Simulation summary

orthorhombic La4SiO8 in Pnma, No. 62, oxygen monovacancy, Wyckoff position 8d at (0.0, 0.51, 0.26) by r2SCAN with HSE06 band edges -> unpaired electrons (charge +2) 0.00, unpaired electrons (charge +1) 1
GeSe2 in Fdd2, Br on Se's site, site 16b at 0.09 0.23 0.09 by r2SCAN+rVV10 with HSE06 band edges -> unpaired electrons (charge +1) 0.00, unpaired electrons (charge 0) 1, unpaired electrons (charge -1) 0.00
K2Zn(H2P2O7)2·2H2O in P-1, Ba on K's site by r2SCAN with HSE06 band edges -> unpaired electrons (charge +1) 0.00, unpaired electrons (charge 0) 1, unpaired electrons (charge -1) 0.00
2H-WS2, substitutional nickel on the tungsten site by r2SCAN+rVV10 with HSE06 band edges -> unpaired electrons (charge +1) 1, unpaired electrons (charge 0) 0.00, unpaired electrons (charge -1) 1, unpaired electrons (charge -2) 0.00
triclinic ordered In0.5Ga1.5O3 in P-1, No. 2, substitutional iron on the gallium site, crystallographic site 2i, (x, y, z) = (0.42, 0.69, 0.82) by r2SCAN with HSE06 band edges -> unpaired electrons (charge +2) 3, unpaired electrons (charge +1) 4, unpaired electrons (charge 0) 5
orthorhombic AgInS2 in Pna21, No. 33, sulfur-on-indium antisite by r2SCAN with HSE06 band edges (remark: further charges may be stable) -> unpaired electrons (charge +1) 0.00, unpaired electrons (charge 0) 1, unpaired electrons (charge -1) 0.00
V2O5 in Cc, Si on V's site, site 4a at 0 0.13 0 by r2SCAN with HSE06 band edges -> unpaired electrons (charge +1) 0.00, unpaired electrons (charge 0) 1, unpaired electrons (charge -1) 0.00
thortveitite (Sc2Si2O7) in C2/m, Cl on O's site, site 2c at 0 0 0.5 by r2SCAN with HSE06 band edges -> unpaired electrons (charge +1) 0.00, unpaired electrons (charge 0) 1, unpaired electrons (charge -1) 0.00